Calculated properties

According to r²SCAN, the Mössbauer signal from 189Os nuclei in OsPS (#14) has an isomer shift δ at the Os site referred to the iridium-189 source of 0.28 mm/s.

According to r²SCAN, the Mössbauer signal from 189Os nuclei in Os2Ac3O10 (#12) has an isomer shift δ at the Os site referred to the iridium-189 source of -0.73 mm/s.